With r²SCAN+rVV10, we obtain for PbI2 in Fm-3m a cell volume V of 485.6 Å³, a number of atoms in the cell of 12 and a volume per atom of 40.47 Å³. Calculations on KAuMnS2 in I-4m2 with PBEsol (remark: not the ground state) yield a unit-cell volume (Z = 2) of 215.8 Å³ and a volume per atom of 21.58 Å³. Calculations on Ca2HfRuO6 in P4/mmm with PBE yield a unit cell volume (10 atoms) of 129.4 Å³. Calculations on HfIr8 in I4/mmm with SevenNet-l3i5 (machine-learned potential) yield a unit cell volume of 269.9 Å³ and a number of atoms in the cell of 18.